First-principles data

AgNaN2O6 [R-3]
functional: PBEsol
unit-cell volume (hexagonal axes): 375.2 Å³
number of formula units Z: 3

Pb3Sn3S2Se4 [P-3m1]
functional: PBEsol
unit cell volume (12 atoms): 316.8 Å³

Li2W3 [I4/mmm]
functional: r2SCAN
unit cell volume: 158.8 Å³
number of formula units Z: 2

YNi2Si2 [I4/mmm]
functional: r2SCAN
cell volume V: 147.9 Å³
number of atoms in the cell: 10
volume per atom: 14.79 Å³

Sn2ZrTiO6 [Pmm2]
functional: r2SCAN
unit cell volume: 137.9 Å³
number of formula units Z: 1

Sn3TiSb5 [Pmmm]
functional: r²SCAN+rVV10
cell volume V: 488.3 Å³
number of formula units Z: 2

2H-TaS2
functional: r²SCAN+D4
conventional cell volume (6 atoms): 119.8 Å³

GdAu2Zn3 [P6/mmm]
functional: r2SCAN
unit cell volume: 108.8 Å³
number of formula units Z: 1
volume per atom: 18.13 Å³

InSc2Y3N6 [C2/m]
functional: r²SCAN0
cell volume V: 315.2 Å³
number of formula units Z: 2

Zn2PdSc [Fm-3m]
functional: r2SCAN
unit cell volume: 247.2 Å³
number of formula units Z: 4

Ga2In3P3Sb2 [F222]
functional: GAM
conventional cell volume: 1133 Å³
number of formula units Z: 4
volume per atom: 28.32 Å³

C15 V2Hf
functional: PET-OMat-S (machine-learned potential)
unit cell volume (Z = 8): 390.6 Å³